DFT results

Task: estimate the HSE result for La7OsCl12 (R-3).
Answer: calculated bandgap 0.31 eV

Q: What does r²SCAN give for Mg1 Sc2 Zr4 (Cmmm)?
A: The imaginary part of the dielectric constant due to interband transitions at 3 eV is 14 and the imaginary part of the dielectric constant due to interband transitions at 5 eV is 6.1.

Task: estimate the LAK result for B2 N1 P1 (P-4m2).
Answer: calculated direct band gap 1.993 eV

Task: estimate the r²SCAN result for Rh2CrSi (I4/mmm).
Answer: CIELAB lightness L* 83, redness (a*) -3, yellowness (b*) 2 and chroma in the CIE L*a*b* colour space 4

Task: estimate the r2SCAN+rVV10 result for monolayer PdSe2 on Ag(110) (remark: the sheet didn't stay whole).
Answer: Wad (unrelaxed) 1.12 J m⁻², height of the monolayer above the substrate surface 1.98 angstrom and contact work function 4.14 eV

Task: estimate the AMSET (r2SCAN's bands fitted to HSE06's, with spin-orbit coupling) result for Ba1 Ca4 Se5 (R-3m) (temperature: 300, bands: hse06, carriers: holes, doping: 19).
Answer: hole mobility at 300 K (AMSET) 20 cm2/V·s, hole mobility μh at 300 K along the second-highest-mobility axis (AMSET) 17 cm2/V·s, relative contribution of polar optical phonons to hole scattering in the pure crystal at 300 K 99 %, 1/τ_POP (holes, pure crystal, 300 K) 128.1 per ps, μp from AMSET at 300 K and 10¹⁹ holes/cm³ 37 cm2/V·s and hole conductivity σp from AMSET (10¹⁹ holes/cm³, 300 K) 60 S/cm

Q: What does r2SCAN with HSE06 band edges give for Si vacancy in Na2MgSi5O12 (P2/c) (site 2f at 0.5 0.85 0.25)?
A: The trap level Et − Ev (3-/4-) is 4.78 eV and the trap depth Ec − Et (3-/4-) is 2.23 eV.

Q: What does HSE06 + spin-orbit coupling give for holes in Tl2BeF4 (Pnma) (remark: The holes are so heavy that they may hop rather than move in bands, which the calculation assumes)?
A: The S (900 K, doping 1e+18 cm⁻³) is 838 uV/K, the S (900 K, doping 1e+19 cm⁻³) is 640 uV/K, the S (900 K, doping 1e+20 cm⁻³) is 442 uV/K and the S (900 K, doping 1e+21 cm⁻³) is 243 uV/K.

Task: estimate the r2SCAN+rVV10 result for La1 Sn2 (Cmcm).
Answer: bulk modulus 53 GPa

Q: What does AMSET, without screening, in r2SCAN with spin-orbit coupling give for schafarzikite-type zinc antimonite (temperature: 900, carriers: holes, doping: 19)?
A: The hole mobility at 900 K (AMSET) is 1 cm2/V·s, the Seebeck coefficient calculated with AMSET at 900 K and a hole concentration of 10¹⁹ cm⁻³ is 578 uV/K and the AMSET power factor S²σ at optimal hole doping at 900 K is 3.7 μW/(cm K²).

Task: estimate the GGA-PBEsol result for C1 N2 O2 Y2 (P-3m1) (under biaxial strain of -3% in the (0001) plane).
Answer: min. optical phonon freq. at Γ (imag. as negative) 117.7 cm^-1, mean κ_lat (T = 300 K) 12.61 W/(m K), basal-plane (⊥ c) lattice thermal conductivity at T = 300 K 14.68 W/(m K), lattice thermal conductivity parallel to c (300 K) 8.458 W/(m K) and isotopically pure lattice thermal conductivity κ_pure at 300 K, averaged over x, y and z 12.61 W/(m K)

Task: estimate the r²SCAN result for Al1 Sc14 Zr1 (Amm2).
Answer: mean Bader charge on scandium atoms 0.42 e, mean Bader charge on zirconium atoms -2.75 e and mean Bader charge on aluminum atoms -2.32 e

Task: estimate the r²SCAN result for lithium triniobate (Cmcm) (remark: elastically unstable).
Answer: volumetric mass density 3.96 g/cc

Task: estimate the HSE06 + spin-orbit coupling result for holes in As2 Ba1 (Pc).
Answer: S (600 K, doping 1e+18 cm⁻³) 710 uV/K, S (600 K, doping 1e+19 cm⁻³) 525 uV/K, S (600 K, doping 1e+20 cm⁻³) 328 uV/K and S (600 K, doping 1e+21 cm⁻³) 139 uV/K

Q: What does r²SCAN give for Ni1 Pt1 Pu1 U1 (F-43m)?
A: The ħω_p (intraband, unscreened) is 2.04 eV, the lowest plasmon energy ħω_pl is 14.15 eV, the percentage of solar radiation absorbed by an opaque slab is 39 %, the visible light transmittance of a 10 nm film is 14 % and the avg. Im ε_inter for λ from 800 to 2500 nm is 52.

Q: What does r2SCAN+rVV10 give for C18H16CuNa2O16 (P-1)?
A: The bandgap pressure coefficient αP is 2.2 meV/GPa, the calculated V(dE_g/dV) is -0.05 eV and the bulk modulus of elasticity is 23.9 GPa.

Task: estimate the r²SCAN result for Al1 Fe2 W8 (Cmmm).
Answer: average volume per atom 15.2 Å^3/atom

Task: estimate the PET-MAD-S 1.6 (machine-learned potential) result for Al1 C4 Nb6 Ru1 (P-6m2).
Answer: elastic stiffness c44 59.61 GPa, polycrystalline Poisson's ratio ν (Hill average) 0.317, longitudinal sound velocity vl (polycrystalline) 6.556 km s⁻¹, transverse wave speed cT in a polycrystalline solid 3.394 km s⁻¹ and elastic Debye temperature θD 477.3 K

Task: estimate the r2SCAN+rVV10 result for Li3PuCl7 (Cm).
Answer: 300 K effective density of valence-band states NV 4.2e+19 cm⁻³, VB1–VB2 splitting in the spin channel of the VBM 0.20 eV and energy spacing ΔE between the α- and β-spin valence-band tops 0.38 eV

Q: What does MS0 give for Ga4 Hf1 Mo1 V1 (I-4m2) (remark: doubtful: it includes the strain energy of another functional's geometry)?
A: The enthalpy of formation is -0.39 eV per atom.

Task: estimate the PET-OMat-S (machine-learned potential) result for Ni1 Pd2 Ti2 (Cm).
Answer: enthalpy of formation -0.49 eV per atom

Q: What does r²SCAN give for Bi1 Mg2 O6 P1 (Pnma)?
A: The effective mass of holes in the b direction is 1.3 m₀ and the mh* (∥ c) is 3.0 m₀.

Task: estimate the HSEsol result for a (001)-oriented surface of B3 C1 V3 (Cmcm) (5.9 Å slab).
Answer: work function 4.66 eV

Task: estimate the r²SCAN result for Sr2CaAlO4F (Fmmm).
Answer: elastic constant C11 193 GPa, elastic constant C12 54.3 GPa, elastic constant C13 56.4 GPa, elastic constant C22 175 GPa, elastic constant C23 74.4 GPa and elastic constant C33 224 GPa